Calculated properties

CuNi3Ba2Si2 in P3m1 by r2SCAN → ρλ product along the least favorable axis 110 ×10⁻¹⁶ Ω m²
AgCa2SbS4 in Fmm2 by r2SCAN + SOC → bandgap (r2SCAN, SOC included) 1.02 eV
TiMg2PN4 in Fmm2 by vdW-DF-C09 → net magnetic moment μ 0.00 μB/atom
ScOF in P2_1/c, conduction electrons by r2SCAN + SOC (remark: The electrons are so heavy that they may hop rather than move in bands, which the calculation assumes) → thermopower at 300 K for a doping level of 1e+18 cm⁻³ -784 μV/K, thermopower at 300 K for a doping level of 1e+19 cm⁻³ -586 μV/K, thermopower at 300 K for a doping level of 1e+20 cm⁻³ -388 μV/K, thermopower at 300 K for a doping level of 1e+21 cm⁻³ -192 μV/K
TiPt5P in P4/mmm by WC → density of states within about 0.2 eV of the Fermi energy 0.611 states/eV per atom
Hf3Ga2Al2 in Immm by r2SCAN → ρλ product along the least favorable axis 51.1 ×10⁻¹⁶ Ω m²
Al4Pd3Fe in P4/mmm by r2SCAN → mean net atomic charge of Fe from Bader analysis -1.85 e, mean net atomic charge of Pd from Bader analysis -1.75 e, mean net atomic charge of Al from Bader analysis 1.78 e
MgPtB2O6 in R-3, hole carriers by r2SCAN + SOC → thermopower at 300 K for a doping level of 1e+18 cm⁻³ 754 μV/K, thermopower at 300 K for a doping level of 1e+19 cm⁻³ 556 μV/K, thermopower at 300 K for a doping level of 1e+20 cm⁻³ 358 μV/K, thermopower at 300 K for a doping level of 1e+21 cm⁻³ 167 μV/K
C54 TiSi2 in Fddd by phonons alone in r2SCAN, at 300 K → electron MFP at 300 K from r²SCAN 12.2 nm
Mg2Cs2S3 in C2/m by r2SCAN+rVV10 → calculated density 3.34 g/cm3, ΔE vs. competing phases 23 meV/atom, E_coh per atom 3.64 eV per atom
Pd2SrSb in Pnma by r2SCAN → shortest Pd–Sb bond length 2.67 Å, shortest Sr–Pd bond length 3.12 Å
In3La2 in P4/mbm by r2SCAN → 5p orbital population per In atom (occupied states) 2.1, mean energy of the filled indium 5p states measured from the Fermi level -1.90 eV
Tl3La3S3Te2Se in Cm by PBEsol → mean electronic dielectric constant ε∞ 8.466, directionally averaged long-wavelength refractive index 2.909
AgMgP in P4/nmm by HSE06 → volume 17.7 A^3/atom
Fe2CsBr8 in C2/m by r2SCAN+U+rVV10 → mean atoms-in-molecules (AIM) basin volume for Cs 37.7 Å3, mean atoms-in-molecules (AIM) basin volume for Fe 12.0 Å3, mean atoms-in-molecules (AIM) basin volume for Br 38.9 Å3
LiICl6 in C2/m by r2SCAN+rVV10 → hole mass 4° off the c-axis 1.0 m_0, effective mass of holes in the b direction 4.5 m_0, hole effective mass at 4° from the a* axis 9.2 m_0
Fe4Ir2InSi in P-4m2 by r2SCAN → ρλ product along the least favorable axis 15.9 ×10⁻¹⁶ Ω m², transport spin polarisation 55 %
Ga4Pr9 in I4/m by r2SCAN → number of interstitial electrons per formula unit 0.08
PtNi2Ti2 in P4/mbm by r2SCAN → mean ε2 over 800–2500 nm (interband only, no Drude term) 41
Cmcm ScGe(010) on I-42m Cu2WS4(001) by r2SCAN+rVV10 with HSE06 band edges (remark: this method failed a lab check: a barrier's change between two metals on one substrate) → n-type Schottky barrier height 0.474 eV, p-type Schottky barrier height 1.83 eV
Sc2ErRb3S6 in C2/m by r2SCAN+rVV10 → mean atoms-in-molecules (AIM) basin volume for Rb 26.1 Å3, mean atoms-in-molecules (AIM) basin volume for Er 14.8 Å3, mean atoms-in-molecules (AIM) basin volume for Sc 10.4 Å3, mean atoms-in-molecules (AIM) basin volume for S 30.6 Å3
ZrPu2Cs3Te6 in C2/m by r2SCAN+rVV10 → average electron effective mass 3.40 m_0
ZnPdSc in Cmcm by r2SCAN → plasma frequency 4.85 eV, rms electron group velocity at EF 5.39 ×10⁵ m/s, electrical resistivity times electron MFP 12.5 ×10⁻¹⁶ Ω m², smallest principal plasma frequency 4.30 eV, maximum plasma energy ħω_p 5.71 eV, ρλ product along the best axis 10.4 ×10⁻¹⁶ Ω m²
Cu3S2Se in R3m by N12 → bulk elastic modulus 83 GPa